First-principles data

Ca<sub>4</sub>AgAu<sub>5</sub> (P4/mmm, No. 123) | r2SCAN | states at the Fermi level 0.46 per eV per atom
FeRu<sub>2</sub>O<sub>6</sub> (P4<sub>2</sub>/mnm, No. 136) | r2SCAN+U | absorption of a small sphere in water (400 to 700 nm) 15 μm²/μm³ | absorption of a small sphere in water (700 to 1350 nm) 4.6 μm²/μm³
Rb2KTeH (P4/mmm), +1% uniaxial strain along [100] | PBEsol | lowest optical phonon at the zone centre (negative if imaginary) 39.46 cm⁻¹ | mean electronic relative permittivity 4.012 | long-wavelength refractive index (mean over directions) 2.003
Na<sub>2</sub>SrPaF<sub>8</sub> (I-4m2, No. 119) | HSE06 | calculated least direct gap 3.24 eV